DFT results

Compound & Space group & System & Functional & Result \\
\hline
NiTi2O5 & Cmcm & (100) surface, ending in NiTi2O5 over NiTi2O5 & r2SCAN+U & on-site magnetic moment μ of the outermost Ni atoms 1.65 μ_B \\
Ba$_2$NiPd$_3$Sb$_4$ & #115 & - & r2SCAN meta-GGA & lightness in the CIE L*a*b* color space 69; a* value 8; colour coordinate b* 7; CIELAB chroma 10 \\